When HSe in No. 2 is calculated with BEEF-vdW, the volume of the conventional unit cell (4 atoms) is 93.64 Å³. When Ta3IrB3 in Cmcm is calculated with DFT-PBE, the volume of the conventional unit cell (28 atoms) is 333.2 Å³. We ran DFT-r2SCAN on SrCoInO₆ in No. 163 and found that its volume of the conventional unit cell (Z = 2) is 252.7 Å³. When simple cubic Se in Pm-3m is calculated with AM05, the volume of the conventional unit cell is 21.64 Å³, the number of atoms in the cell is 1 and the volume per atom is 21.64 Å³.